DFT results

crystal & space group & case & functional & result \\
\hline
CuGaZrSe3 & Cmcm & - & r²SCAN & ρ 5.78 g/cm^3 \\
Sc7HfZr4 & P2/m & - & r²SCAN & PDOS(E$_{F}$) of scandium 3d orbitals per eV per atom of Sc 1.07; PDOS(E$_{F}$) of hafnium 5d orbitals per eV per atom of Hf 0.88; PDOS(E$_{F}$) of zirconium 4d orbitals per eV per atom of Zr 0.77 \\
Sr4ZnGa3 & Pmm2 & - & r²SCAN & C11 75.0 GPa; C12 14.6 GPa; C13 17.8 GPa; C22 51.1 GPa; C23 26.7 GPa; C33 34.3 GPa \\
WAl5 & R32 & +2% biaxial strain in the (10-10) plane, other dimensions held & r²SCAN+SOC & N(E) within ~0.2 eV of E$_{F}$ 0.263 states/eV per atom; energy relative to the unstrained structure 12.73 meV atom⁻¹; average in-plane stress (σ$_{xx}$ + σ$_{yy}$)/2 (tensile > 0) 6.466 GPa \\
monoclinic Ca$_{2}$CN$_{2}$I$_{2}$ & C2/m & - & vdW-DF-C09 & lowest zone-centre optic mode frequency (negative when imaginary) 54.32 cm^-1 \\
orthorhombic Ta$_{3}$Nb$_{2}$Fe & Cmmm & ferromagnetic (110) planes stacked antiferromagnetically & r²SCAN & net spin moment 0.00 μ_B/atom \\
GeSbSe2I & C2/m & 121Sb Mössbauer spectrum & r²SCAN+rVV10 & antimony isomer shift referenced to InSb -6.06 mm/s; nuclear quadrupole coupling constant of antimony 7.23 mm/s; principal component of the electric field gradient at the antimony site -16.5 ×10²¹ V/m²; η$_{Q}$(Sb) 0.02 \\
chalcopyrite CdGeP2 & I-42d & In on Cd's site, in the growth that favours it most & r²SCAN with HSE06 band edges & defect formation energy at the valence band maximum (q = +1) -0.64 eV; defect formation energy at the valence band maximum (q = 0) 1.02 eV \\